Calculated properties

crystal, symmetry, functional, remark, result
lithium thallium sulfide (LiTlS), P3m1, GGA-PBEsol, -, conventional cell volume 68.55 Å³; number of atoms in the cell 3
Al₅B₂P₂As₅, R3m, r²SCAN, -, conventional cell volume (hexagonal axes) 824.4 Å³; number of atoms in the cell 42
Ca2AgPCl2, P63/mmc, r2SCAN+rVV10, -, conventional cell volume 294.1 Å³; number of formula units Z 2
Li₃NbO₄ (trilithium niobate), I4/mmm, vdW-DF2, -, conventional cell volume (Z = 2) 156.4 Å³; volume per atom 9.777 Å³
Ba-Sr-Sn compound Ba₃SrSn₈, Pmn2₁, r²SCAN, -, conventional cell volume 869.3 Å³; number of formula units Z 2
SbNbS₄, Cm, r2SCAN+D3(BJ), -, conventional cell volume 262.6 Å³; number of atoms in the cell 12
Cs₂ZnGe₃S₈, P2₁/c, revPBE+D3, it relaxed far from the starting structure, conventional cell volume 1506 Å³; number of atoms in the cell 56
MgCdHF₃, Cmcm, GGA-PBEsol, -, conventional cell volume 299.0 Å³; number of atoms in the cell 24; volume per atom 12.46 Å³
Tl8Al, I4/mmm, mBEEF, -, conventional cell volume 518.1 Å³; number of atoms in the cell 18
InF₃ (indium trifluoride), R3̄c, GGA-PBEsol, -, "conventional cell volume (hexagonal axes, 24 atoms) 365.5 Å³"
KCo4O8, I4/m, r²SCAN, -, conventional cell volume 251.7 Å³; number of formula units Z 2
KMg(NH)(NH₂), Pnma, r²SCAN, -, conventional cell volume 336.8 Å³; number of formula units Z 4
SiCH2, P3m1, r²SCAN, -, conventional cell volume (Z = 1) 42.08 Å³
gadolinium bismuth oxide (GdBiO₃), P2₁/m, r²SCAN, -, conventional cell volume 150.3 Å³; number of atoms in the cell 10
Ag2AcLaSe4, P2/m, SevenNet-l3i5 (machine-learned potential), -, conventional cell volume 214.5 Å³; number of formula units Z 1
Li3VTe3S, R3m, SevenNet-l3i5 (machine-learned potential), -, conventional cell volume (hexagonal axes) 716.4 Å³; number of formula units Z 3
bismuth aluminum selenide (BiAl₄Se₅), P1, r2SCAN+rVV10, -, conventional cell volume 519.0 Å³; number of atoms in the cell 20
CaAlO(BO3), Ccc2, HSEsol, -, conventional cell volume 710.1 Å³; number of atoms in the cell 56
Pd6AgGa, P4/mmm, r²SCAN, -, conventional cell volume 120.4 Å³; number of atoms in the cell 8; volume per atom 15.05 Å³
cubic perovskite monostrontium ruthenate, -, GGA-PBEsol, -, conventional cell volume 59.80 Å³; number of formula units Z 1; volume per atom 11.96 Å³
mercury thallium telluride (HgTl₂Te₄), I4̄, PET-OMAD-S (machine-learned potential), -, conventional cell volume 487.4 Å³; number of formula units Z 2; volume per atom 34.82 Å³
cobalt indium germanide (Co₃InGe₂), P6/mmm, r²SCAN, -, conventional cell volume (Z = 1) 87.96 Å³; volume per atom 14.66 Å³
potassium niobium selenide (KNbSe₂), P6₃/mmc, r²SCAN, -, conventional cell volume (Z = 2) 183.6 Å³; volume per atom 22.95 Å³
niobium germanide (NbGe), Pnma, r²SCAN, -, conventional cell volume (8 atoms) 133.5 Å³
K2TiAs2, Ibam, r²SCAN, -, conventional cell volume (20 atoms) 628.4 Å³
TlO₃Cl, R3m, HSE, doubtful: it relaxed to a cell whose proportions differ from the given one's by over 8%, conventional cell volume (hexagonal axes) 288.4 Å³; number of atoms in the cell 15
BaMgAu₂V₂O₈, P3̄, HSE, -, conventional cell volume 194.6 Å³; number of atoms in the cell 14
thallium yttrium protactinium selenide (Tl₂YPaSe₄), P2/m, r2SCAN+rVV10, -, conventional cell volume 231.2 Å³; number of formula units Z 1
VPt3, Pm-3m, GGA-PBEsol, -, conventional cell volume (Z = 1) 57.88 Å³
hafnium titanium germanide (HfTi₃Ge₂), Fmm2, MS-PBEl, -, conventional cell volume 406.8 Å³; number of atoms in the cell 24; volume per atom 16.95 Å³
HfZrO₄ (hafnium zirconate), Pc, DFT-LDA, -, conventional cell volume (12 atoms) 130.2 Å³
PbSi2Ge3, Cm, MACE-MPA-0 (machine-learned potential), -, conventional cell volume 591.6 Å³; number of formula units Z 4